FeIr [R-3m]
functional: DFT-r2SCAN
unit cell volume (hexagonal axes): 79.80 Å³
number of formula units Z: 3

KSnI3 [Cmcm]
functional: DFT-r2SCAN
unit cell volume (20 atoms): 833.2 Å³

La-Cu-Al compound LaCuAl [C2/m, #12]
functional: DFT-r2SCAN
unit cell volume (12 atoms): 263.6 Å³

cadmium tin telluride (CdSnTe2) [P4mm, #99]
functional: rVV10
unit cell volume: 136.5 Å³
number of atoms in the cell: 4

Mo3Se4Te2 [P-6m2]
functional: rev-vdW-DF2
unit cell volume (Z = 1): 204.5 Å³
volume per atom: 22.72 Å³

SnRbCsClI5 [Imm2, #44]
functional: AM05
unit cell volume (18 atoms): 806.4 Å³

niobium aluminum carbide (NbAl2C2) [R-3m, #166]
functional: PET-OMAD-S (machine-learned potential)
unit cell volume (hexagonal axes, 15 atoms): 176.4 Å³

Ta-W-Nb compound TaW4Nb3 [Cmmm, #65]
functional: PET-OMat-S (machine-learned potential)
unit cell volume: 274.2 Å³
number of formula units Z: 2
volume per atom: 17.14 Å³

Ge2O3 [P21/c, #14]
functional: MACE-MPA-0 (machine-learned potential)
unit cell volume: 232.1 Å³
number of atoms in the cell: 20

orthorhombic AgCNS
functional: DFT-r2SCAN
unit cell volume: 320.6 Å³
number of atoms in the cell: 16

Cs2TiBr6 [Fm-3m]
functional: DFT-PBEsol
unit cell volume: 1198 Å³
number of atoms in the cell: 36

face-centered cubic palladium
functional: DFT (LDA)
unit cell volume: 56.64 Å³
number of atoms in the cell: 4
volume per atom: 14.16 Å³